With strained cells' levels (r²SCAN, without spin-orbit coupling), we obtain for CuAu3Ga3AlTe8 in P-4 a holes' deformation potential of 2.2 eV.